Simulation summary

compound & space group & case & method & PL FWHM (300 K, electron capture, initial charge -1) [eV] \\
\hline
monoclinic LuNbO4 & P2/c & Lu-on-Nb antisite (Lu_Nb) & r2SCAN with HSE06 band edges & 0.59 \\